{"formula": "AgCu3Al4Se8", "sg": "P1", "xc": "HSE06 with spin-orbit coupling where it matters, averaged at 300 K, over all directions", "average hole effective mass (HSE06) [mₑ]": 0.87}
{"formula": "spinel Sn3N4", "sg": "Fd-3m, no. 227", "xc": "HSE06 with spin-orbit coupling where it matters, averaged at 300 K, over all directions", "average hole effective mass (HSE06) [mₑ]": 2.11}
{"formula": "MgBeTe2", "sg": "I-42d", "xc": "HSE06 with spin-orbit coupling where it matters, averaged at 300 K, over all directions", "average hole effective mass (HSE06) [mₑ]": 0.62}